- rhombohedral Bi4OTe3IF3 [R-3m, rhombohedral]: r²SCAN+rVV10 volume of the unit cell (hexagonal axes) 1920 Å³, number of formula units Z 6